- Ba2Ag4InGa3 (P-4m2): r2SCAN (remark: metallic, and in good metals electrons carry most of the heat) vl 3.16 km/s, transverse elastic wave velocity vt 1.33 km/s, mean sound velocity vm 1.50 km/s, TD 154 K, κph,min 0.39 W/(m·K)